Formula; Space group; Method; Result
Bi3CmS6; P21/m; r²SCAN+rVV10; "first-neighbor distance r(Bi–S) 2.64 Å; nearest-neighbour distance d(Cm–S) 2.85 Å"
C18H32CdN6O6S2; P-1; r²SCAN+rVV10; "first-neighbor distance r(N–H) 1.01 Å; first-neighbor distance r(H–C) 1.08 Å; NN C–C separation 1.37 Å; first-neighbor distance r(O–S) 1.46 Å; first-neighbor distance r(N–Cd) 2.38 Å"
MgRhIrGa; F-43m; DFT-r2SCAN; "first-neighbor distance r(Ir–Ga) 2.63 Å; first-neighbor distance r(Mg–Rh) 2.63 Å; first-neighbor distance r(Rh–Ga) 2.63 Å"
NbWMo2; P4/mmm; DFT-r2SCAN; "first-neighbor distance r(Nb–Mo) 2.76 Å; first-neighbor distance r(W–Mo) 2.76 Å"
Na6GaAs3; P-1; DFT-r2SCAN; "first-neighbor distance r(Ga–As) 2.42 Å; first-neighbor distance r(Na–As) 2.94 Å"
SrGe2S5; Fd-3m; r²SCAN+rVV10; "first-neighbor distance r(Ge–S) 2.14 Å; first-neighbor distance r(Sr–S) 3.16 Å"
VCo4Al5; P4/mmm; DFT-r2SCAN; "first-neighbor distance r(Co–Al) 2.44 Å; first-neighbor distance r(V–Al) 2.77 Å"
CaCuAl; Pnma; DFT-r2SCAN; "first-neighbor distance r(Cu–Al) 2.50 Å; first-neighbor distance r(Ca–Cu) 2.95 Å"
Ni2VGe; P21/m; DFT-r2SCAN; "first-neighbor distance r(Ni–Ge) 2.33 Å; first-neighbor distance r(V–Ge) 2.53 Å"
Lu5Ni19B6; P6/mmm; DFT-r2SCAN; "first-neighbor distance r(Ni–B) 2.02 Å; NN Ni–Ni separation 2.44 Å; first-neighbor distance r(Lu–Ni) 2.80 Å; first-neighbor distance r(Lu–B) 2.82 Å"
CsLi2OsBr8; P-1; r²SCAN+rVV10; "first-neighbor distance r(Li–Br) 2.42 Å; first-neighbor distance r(Os–Br) 2.44 Å; first-neighbor distance r(Cs–Br) 3.70 Å"
rubidium tetrafluoroferrate(III); P4/mbm; r²SCAN+U; "first-neighbor distance r(Fe–F) 1.89 Å; first-neighbor distance r(Rb–F) 2.99 Å"